First-principles data

r²SCAN run on BeCd₂Hg₂S₅ (space group P1) finished: unit cell volume (10 atoms) = 229.2 Å³, volume per atom = 22.92 Å³
DFT-LDA run on HfPdSi (space group F4̄3m) finished: unit cell volume (12 atoms) = 212.0 Å³, volume per atom = 17.66 Å³